DFT results

trigonal Ti2NiB3 (P-3m1) was studied in r2SCAN meta-GGA, where its unit-cell volume equals 117.7 Å³ and its number of formula units Z equals 2.
rock-salt zirconium nitride was studied in DFT (PBEsol), where its unit-cell volume (8 atoms) equals 94.49 Å³.
Sr2InTaO6 (I4/m) was studied in r2SCAN meta-GGA, where its unit-cell volume equals 270.1 Å³, its number of atoms in the cell equals 20 and its volume per atom equals 13.50 Å³.
Within DFT (PBE), monoclinic Ti2Ni2GeSi3 (Pm) is found to have a unit-cell volume of 112.9 Å³ and a number of formula units Z of 1.